At the r²SCAN level, GeHf [Fm-3m] shows a unit cell volume (Z = 4) of 158.0 Å³.
According to HSE06+D3, MgZn4Te4Se [R3m] has a unit cell volume (hexagonal axes) of 815.4 Å³ and a number of formula units Z of 3.
According to MACE-MPA-0 (machine-learned potential), B2 CoAl [Pm-3m] has a unit cell volume of 23.16 Å³ and a number of atoms in the cell of 2.
According to GGA-PBEsol, Ag4TeS7 [P1] has a unit cell volume of 257.0 Å³ and a number of formula units Z of 1.
According to r2SCAN+rVV10, ZrI2Cl [Pmmn] has a unit cell volume of 560.0 Å³ and a number of formula units Z of 4.
At the r²SCAN level, Al7Cu [Fm-3m] shows a unit cell volume (32 atoms) of 488.6 Å³ and a volume per atom of 15.27 Å³.
At the SevenNet-0 (machine-learned potential) level, As2GaIn2P [I-4m2] shows a unit cell volume (Z = 2) of 317.2 Å³.
According to GGA-PBEsol, Ag2CuTe4V [P-42m] has a unit cell volume of 227.6 Å³, a number of atoms in the cell of 8 and a volume per atom of 28.45 Å³.
At the GGA-PBE level, TiNb3 [Fm-3m] shows a unit cell volume (Z = 4) of 284.6 Å³ and a volume per atom of 17.79 Å³.
At the r²SCAN level, wurtzite SiGe [P63mc] shows a unit cell volume (4 atoms) of 85.12 Å³.
At the MACE-MPA-0 (machine-learned potential) level, AsO6PSn [P312] shows a unit cell volume (9 atoms) of 108.9 Å³.
At the r²SCAN level, AlAuS2 [P4_2/m] shows a unit cell volume of 215.8 Å³ and a number of atoms in the cell of 8.